Simulation summary

* La3Ir8In (space group Cm), Au substituting for Ir (site 2 of 4), 1 in 24: BEEF-vdW electronic density of states near the Fermi level (within about 0.4 eV) 0.874 states/eV per atom
* amorphous tin indium tungsten oxide (In/(Sn+In+W) = 0.2, W/(Sn+In+W) = 0.15): r2SCAN with HSE06's shift (remark: a learned potential made the glass) computed Tauc band gap 2.972 eV, refractive index (633 nm) 2.061
* tetragonal Cu2ZnSnS4 (space group #121), Va_Zn: r2SCAN with HSE06 band edges (remark: further charges may be stable) no. of unpaired electrons for defect charge -1 1, no. of unpaired electrons for defect charge -2 0.00
* hexagonal ZrCoGa (space group #189): r²SCAN formation enthalpy -0.5 eV per atom
* SrCaMnSe3 (space group Cmcm): r²SCAN magnetic transition temperature from mean-field theory (MFT) 208 K, Weiss temperature -275 K, bandwidth of spin-wave excitations 26 meV, spin-wave velocity vsw (maximum) 16 km/s, velocity of the slowest spin waves 0.55 km/s
* orthorhombic YSc2Ru (space group #71): r²SCAN n(Y 4d) per atom summed over filled states 2.1, DOS-weighted average of E − EF over occupied Y 4d states -1.59 eV, n(Sc 3d) per atom summed over filled states 1.8, DOS-weighted average of E − EF over occupied Sc 3d states -1.30 eV, n(Ru 4d) per atom summed over filled states 7.6, DOS-weighted average of E − EF over occupied Ru 4d states -2.03 eV
* cubic ZnTe, O_Te: r2SCAN+rVV10 with HSE06 band edges zero-phonon line for hole capture in charge state -1 1.62 eV, reorganization energy for hole capture by the q = -1 defect 0.11 eV, luminescence peak if a centre of charge -1 captures a hole radiatively 1.50 eV, emission linewidth at 300 K for hole capture by the -1 charge state 0.18 eV
* pyrochlore La2Zr2O7, N_O, crystallographic site 48f, atomic coordinates (0.42, 0.12, 0.12): r2SCAN with HSE06 band edges (+3/+2) CTL above the VBM 1.75 eV, (+3/+2) CTL below the CBM 3.85 eV
* monoclinic Na3ZnF6 (space group #14): r²SCAN average Na Bader charge 0.91 e, average Zn Bader charge 1.73 e, average F Bader charge -0.74 e
* tetragonal HgCdTe2 (100) [zincblende (110)] on tetragonal Sr2ZnN2 (001): r2SCAN+rVV10 work of separation 0.56 J/m^2, shortest interatomic distance across the interface 2.18 Å, interface dipole Δ 2.19 eV
* monoclinic Ag2ZnSiSTe3 (space group #8): HISS isotropic aggregate VS 1.867 km/s, Debye temperature derived from elastic moduli 206.9 K
* triclinic RbTlFe2Br8 (space group #2): r2SCAN+U+rVV10 Néel transition temperature 29 K, magnetic transition temperature from mean-field theory (MFT) 38 K, Weiss temperature -23 K, bandwidth of spin-wave excitations 4.6 meV, spin-wave velocity vsw (maximum) 2.4 km/s, velocity of the slowest spin waves 1.6 km/s
* triclinic BaAuF6 (space group #2): r²SCAN closest Au–F contact distance 1.94 Å, closest Ba–F contact distance 2.72 Å
* P213 CoSi(100) on F-43m GaAs(110): r2SCAN+rVV10 (remark: this method failed a lab check: work of separation) work of separation 1.43 J/m^2
* rhombohedral Na2PtI6 (space group #148): r2SCAN+D3(BJ) lowest Γ-point phonon frequency excluding acoustic modes (imaginary reported as negative) 33.58 1/cm
* orthorhombic La5Co6 (space group #65): r²SCAN magnetic moment 0.0 μB/atom